Ba2SrY2Cu2PtO10 in C2/m / r2SCAN meta-GGA / Ba RMS displacement per axis at 0 K 0.038 Å / Sr RMS displacement per axis at 0 K 0.040 Å / Y RMS displacement per axis at 0 K 0.034 Å / Cu RMS displacement per axis at 0 K 0.039 Å / Pt RMS displacement per axis at 0 K 0.026 Å / O RMS displacement per axis at 0 K 0.058 Å
BaGa2As2 in P21/c / r2SCAN+rVV10 / Ba RMS displacement per axis at 0 K 0.042 Å / Ga RMS displacement per axis at 0 K 0.044 Å / As RMS displacement per axis at 0 K 0.043 Å
hexagonal Pd2Ge / r2SCAN meta-GGA / Pd RMS displacement per axis at 0 K 0.040 Å / Ge RMS displacement per axis at 0 K 0.042 Å
Ba7In(BO3)6 in R-3 / r2SCAN meta-GGA / Ba RMS displacement per axis at 0 K 0.040 Å / In RMS displacement per axis at 0 K 0.035 Å / B RMS displacement per axis at 0 K 0.056 Å / O RMS displacement per axis at 0 K 0.064 Å
Ba2NbVO6 in I4/mmm / r2SCAN+U / Ba RMS displacement per axis at 0 K 0.035 Å / Nb RMS displacement per axis at 0 K 0.030 Å / V RMS displacement per axis at 0 K 0.037 Å / O RMS displacement per axis at 0 K 0.056 Å
SrIn2As2 in P63/mmc / r2SCAN+rVV10 / Sr RMS displacement per axis at 0 K 0.044 Å / In RMS displacement per axis at 0 K 0.041 Å / As RMS displacement per axis at 0 K 0.043 Å
Na2FeF5 in C2/c / r2SCAN+U / Na RMS displacement per axis at 0 K 0.067 Å / Fe RMS displacement per axis at 0 K 0.043 Å / F RMS displacement per axis at 0 K 0.069 Å
alpha-ZnP2 / r2SCAN meta-GGA / Zn RMS displacement per axis at 0 K 0.045 Å / P RMS displacement per axis at 0 K 0.047 Å
Na3AsS3 in P213 / r2SCAN meta-GGA / Na RMS displacement per axis at 0 K 0.077 Å / As RMS displacement per axis at 0 K 0.048 Å / S RMS displacement per axis at 0 K 0.061 Å
L12 MnNi3 in Pm-3m / r2SCAN meta-GGA / Mn RMS displacement per axis at 0 K 0.039 Å / Ni RMS displacement per axis at 0 K 0.039 Å